DFT results

compound & space group & case & functional & remark & result \\
\hline
Pd8Ge2As & Immm & - & r2SCAN meta-GGA & - & intraband plasma frequency 3.55 eV; square root of the mean-square Fermi velocity 4.73 ×10⁵ m/s; ρλ 20.0 ×10⁻¹⁶ Ω m²; minimum unscreened plasma frequency 3.25 eV; ω_p,max 4.02 eV; best-axis ρλ 15.3 ×10⁻¹⁶ Ω m² \\
tetragonal VCrGa & I4mm & - & r2SCAN meta-GGA & - & Bader volume averaged over V sites 11.8 Å³; Bader volume averaged over Cr sites 13.5 Å³; Bader volume averaged over Ga sites 16.1 Å³ \\
Mo (110) deposited on PtCoO2 (01−12) (delafossite type) & - & - & r2SCAN+rVV10 & this method failed its lab check & interfacial work of separation 3.87 J/m²; adhesion energy W_ad (capped at twice the metal's surface energy) 3.87 J/m²; Young contact angle θ_Y 81 ° \\
SrAg2 & P6/mmm & - & r2SCAN meta-GGA & - & Bader volume averaged over Sr sites 20.6 Å³; Bader volume averaged over Ag sites 29.6 Å³ \\
tetragonal Sr2La4Mg2RuO12 & I4/mmm & - & r2SCAN meta-GGA & - & elastic shear modulus 84.2 GPa; Young modulus 212 GPa; Poisson ratio 0.26; ρ 6.25 g/cc; bulk modulus (K) 145 GPa; universal anisotropy factor A_U 0.20 \\
Na4Tl4Al6Si6O24BrF & P23 & temperature: 300 & Boltzmann equation in PET-MAD, on a structure that the potential relaxed and DFT didn't & - & isotropic average of the lattice thermal conductivity κ_l at 300 K from MLP-based BTE calculations 1.01 W/mK; lattice contribution to the thermal conductivity at 300 K, maximum over all directions (Boltzmann transport, machine-learnt potential) 1.01 W/mK; lowest directional lattice thermal conductivity at 300 K from the Boltzmann transport equation with a machine-learning interatomic potential 1.01 W/mK; ratio of largest to smallest principal lattice thermal conductivity at 300 K from the phonon Boltzmann equation with a machine-learnt potential 1.00; isotropic average of κ_l at 300 K in the absence of isotopic disorder (MLFF-based Boltzmann transport calculation) 1.02 W/mK; avg. phonon linewidth/frequency (300 K, BTE, ML potential) 6.80 % \\
tetragonal CaRu2GaP & I4mm & - & r2SCAN meta-GGA & - & elastic shear modulus 59.5 GPa; Young modulus 152 GPa; Poisson ratio 0.28; ρ 6.69 g/cc; bulk modulus (K) 113 GPa; universal anisotropy factor A_U 0.55 \\
rhombohedral Na4La3ScTe8 & R-3m & - & r2SCAN+rVV10 & - & La 5d orbital occupancy per atom 1.9; La 4f orbital occupancy per atom 0.2; occupied La 4f band centre relative to the VBM -0.86 eV; Sc 3d orbital occupancy per atom 1.6; occupied Sc 3d band centre relative to the VBM -1.63 eV; Te 5s orbital occupancy per atom 1.8 \\
triclinic C20H28CoN4O12 & P-1 & - & r2SCAN+rVV10 shifted to the HSE06 gap & - & long-wavelength index of refraction 1.68; electronic contribution to the dielectric constant 2.82; refractive index at 589 nm 1.71; static electronic birefringence 0.330; birefringence (λ = 589 nm) 0.366; Abbe number (ν_d) 31 \\
Fm-3m Rh(110) on P63/mcm Ti5Si3(10-11) & - & - & r2SCAN+rVV10 & - & interfacial work of separation 5.74 J/m²; smallest cross-interface atomic separation 2.30 Å; ΔΦ (Rh relative to Ti5Si3) 0.919 eV \\
AcThPt2 & R-3m & - & r2SCAN meta-GGA & - & interband imaginary permittivity ε″ at 0.5 eV 3.6; interband imaginary permittivity ε″ at 0.75 eV 9.0; interband imaginary permittivity ε″ at 1 eV 17; interband imaginary permittivity ε″ at 1.25 eV 29; interband imaginary permittivity ε″ at 1.5 eV 36; interband imaginary permittivity ε″ at 2 eV 40 \\
orthorhombic ordered HfAsTe0.5S0.5 & Imm2 & - & r2SCAN meta-GGA & - & interband imaginary permittivity ε″ at 0.5 eV 44; interband imaginary permittivity ε″ at 0.75 eV 24; interband imaginary permittivity ε″ at 1 eV 18; interband imaginary permittivity ε″ at 1.25 eV 16; interband imaginary permittivity ε″ at 1.5 eV 26; interband imaginary permittivity ε″ at 2 eV 13 \\
Be2SnGeAs4 & I-4 & Li on Be's site, site 2c at 0 0.5 0.25, in the growth that favours it most & r2SCAN with HSE06 band edges & - & energy of defect formation with the Fermi level at the gap centre 0.37 eV \\
Ca5FePb3 & P63/mcm & - & r2SCAN meta-GGA & - & logarithmic volume derivative of the magnetic moment 0.35; bulk modulus (K) 35.0 GPa \\
tetragonal Ca2PdPt3Zn4 & P-4m2 & - & r2SCAN meta-GGA & - & L* (CIELAB colour) 84; a* (CIELAB colour) -2; b* coordinate in CIELAB colour space 8; CIELAB chroma C* 8 \\
Sr2ScInS5 & Cmc21 & - & r2SCAN meta-GGA & - & elastic stiffness constant C11 112 GPa; elastic stiffness constant C12 23.9 GPa; elastic stiffness constant C13 28.8 GPa; elastic stiffness constant C22 64.9 GPa; elastic stiffness constant C23 34.4 GPa; elastic stiffness constant C33 69.1 GPa \\